According to r2SCAN, Sr8CuGa2 (C2/m) has an energy above the hull (EAH) of 63 meV per atom, a cohesive energy per atom of 2.31 eV per atom, a total density of states (TDOS) at EF of 0.57 per eV per atom, a bare electronic specific heat coefficient γ of 14.9 mJ/(mol K²) and a crystallographic density Dx of 3.58 g/cm3.
According to r2SCAN, Ba2IrZn2 (C2/m) has an energy above the hull (EAH) of 61 meV per atom, a cohesive energy per atom of 3.10 eV per atom, a total density of states (TDOS) at EF of 0.52 per eV per atom, a bare electronic specific heat coefficient γ of 6.15 mJ/(mol K²), a crystallographic density Dx of 6.70 g/cm3 and a heat of formation with spin-orbit effects included of -0.260 eV per atom.
At the PBEsol+DMFT level, CrMo3C2N2 (P3m1) shows an electronic specific-heat coefficient γ of 8.480 mJ/(mol K²).
According to PBEsol+DMFT, the (010) surface of HfNiP (Pnma) (5.5 Å film) has an electronic specific-heat coefficient γ of 5.880 mJ/(mol K²).
At the r2SCAN level, Sc4PtGeO (Cmcm) shows an energy above the hull (EAH) of 84 meV per atom, a cohesive energy per atom of 5.70 eV per atom, a total density of states (TDOS) at EF of 0.32 per eV per atom, a bare electronic specific heat coefficient γ of 5.39 mJ/(mol K²), a crystallographic density Dx of 6.15 g/cm3 and a heat of formation with spin-orbit effects included of -1.624 eV per atom.
According to r2SCAN, Sc3PdAl3Si2 (P-62m) has an energy above the hull (EAH) of 0.0 meV per atom, a cohesive energy per atom of 4.86 eV per atom, a total density of states (TDOS) at EF of 0.40 per eV per atom, a bare electronic specific heat coefficient γ of 8.37 mJ/(mol K²) and a crystallographic density Dx of 4.09 g/cm3.
According to r2SCAN, Pd3Ag2As2 (C2/m) has an energy above the hull (EAH) of 66 meV per atom, a cohesive energy per atom of 3.59 eV per atom, a total density of states (TDOS) at EF of 0.31 per eV per atom, a bare electronic specific heat coefficient γ of 5.11 mJ/(mol K²) and a crystallographic density Dx of 9.57 g/cm3.
According to r2SCAN, TiPt2Zn (Pmmn) has an energy above the hull (EAH) of 0.0 meV per atom, a cohesive energy per atom of 5.28 eV per atom, a total density of states (TDOS) at EF of 0.35 per eV per atom, a bare electronic specific heat coefficient γ of 3.28 mJ/(mol K²), a crystallographic density Dx of 14.2 g/cm3 and a heat of formation with spin-orbit effects included of -0.882 eV per atom.
According to r2SCAN, HfTiPd2Cu2In2 (P-4m2) has an energy above the hull (EAH) of 21 meV per atom, a cohesive energy per atom of 4.42 eV per atom, a total density of states (TDOS) at EF of 0.42 per eV per atom, a bare electronic specific heat coefficient γ of 7.92 mJ/(mol K²), a crystallographic density Dx of 10.15 g/cm3 and a heat of formation with spin-orbit effects included of -0.440 eV per atom.
At the PBEsol, harmonic, at constant volume level, Sc3MgCo8 (R3m) shows a vibrational heat capacity at 298 K from PBEsol harmonic phonon calculations of 275 J/(mol K).
At the r2SCAN level, Hf2WAl (P4/mmm) shows an energy above the hull (EAH) of 90 meV per atom, a cohesive energy per atom of 6.30 eV per atom, a total density of states (TDOS) at EF of 0.47 per eV per atom, a bare electronic specific heat coefficient γ of 4.40 mJ/(mol K²), a crystallographic density Dx of 12.64 g/cm3 and a heat of formation with spin-orbit effects included of -0.227 eV per atom.
According to r2SCAN, ScNbCoRu (P4mm) has an energy above the hull (EAH) of 22 meV per atom, a cohesive energy per atom of 5.76 eV per atom, a total density of states (TDOS) at EF of 0.66 per eV per atom, a bare electronic specific heat coefficient γ of 6.24 mJ/(mol K²) and a crystallographic density Dx of 7.89 g/cm3.